Computed values

At the r²SCAN+rVV10 level, cubic InP (111)A/trigonal Se (101̄0), fit 2 shows a work of interfacial separation of 0.969 J/m^2, a minimum atom–atom distance between film and substrate of 2.21 angstrom and an interface dipole potential step ΔV of -0.230 eV.
At the r²SCAN+rVV10 level, α-V₃S (110)/tetragonal CuAl₂ (110) shows a work of interfacial separation of 2.25 J/m^2, a minimum atom–atom distance between film and substrate of 2.53 angstrom and a contact potential difference (CPD) of -0.409 eV.